Simulation summary

MACE-MPA-0 (machine-learned potential) run on tetragonal AlLiO4Zn2 [I-42m] (remark: without LO-TO splitting) finished: highest Γ-point phonon frequency = 664 1/cm
r2SCAN+U and HSE06 run on monoclinic FFeNaO4S [C2/c] finished: position of the strongest infrared absorption band = 1091 1/cm, highest infrared intensity among the vibrational modes = 981 km/mol, total IR intensity = 3895 km/mol, highest polar longitudinal optical phonon frequency = 1193 1/cm
r2SCAN run on hexagonal NW2 [P6_3/mmc] finished: Drude plasma frequency = 5.6 eV, r.m.s. band velocity at the Fermi level = 0.52 ×10⁶ m/s, D(EF) including both spins = 0.54 per eV per atom, λe-ph = 0.60, transport e-ph coupling strength (λtr) = 0.64, median phonon energy weighted by α_tr²F(ω)/ω = 19 meV
MACE-MPA-0 (machine-learned potential) run on monoclinic Al2B2Ga2P3Sb3 [C2] finished: Voigt–Reuss–Hill shear modulus = 32.47 GPa, VRH-averaged elastic modulus E = 85.67 GPa, ω_max(Γ) of the simulation cell = 452.1 1/cm, alloy formation enthalpy from the Imm2 parent compounds GaAlBP3 and GaAlBSb3 = 19.37 meV/atom, νH = 0.319, empirically estimated Vickers hardness = 4.902 GPa
HSE06+SOC run on tetragonal BaP4Pd2 [I4/mmm], electrons in the conduction band finished: peak thermoelectric power factor per relaxation time at 300 K = 0.74 ×10¹⁰ W/(m K² s), peak thermoelectric power factor per relaxation time at 600 K = 1.1 ×10¹⁰ W/(m K² s), peak thermoelectric power factor per relaxation time at 900 K = 1.2 ×10¹⁰ W/(m K² s)
r2SCAN run on Tl2Ag2NpS4 [C2/m] finished: formation energy from the elements = -0.9 eV per atom
r2SCAN run on tetragonal Pd3PtSe4 [P4_2/m] finished: average volume of palladium atoms by Bader partitioning = 19.4 Å³, average volume of platinum atoms by Bader partitioning = 20.7 Å³, average volume of selenium atoms by Bader partitioning = 20.5 Å³
r2SCAN run on monoclinic ordered Ta2.5Nb0.5C2 [C2/m] finished: reflectivity (450 nm) = 47 %, reflectivity (550 nm) = 51 %, reflectivity (633 nm) = 53 %, reflectivity (650 nm) = 54 %